Calculated properties

KRbF3 (Imma)
functional: r2SCAN meta-GGA
hole mass (along b): 1.1 m_e

LaSF (Pnma)
functional: r2SCAN meta-GGA
hole mass (along c): 1.5 m_e
hole mass (along b): 1.6 m_e
hole mass (along a): 1.7 m_e

C6H14N4O6Zn (P-1)
functional: r²SCAN+rVV10
hole mass (at 7° from c): 42 m_e

CrHg2Rb2Br4 (I4/mmm)
functional: r²SCAN+rVV10
hole mass (in the ab plane): 2.5 m_e
hole mass (along c): 0.53 m_e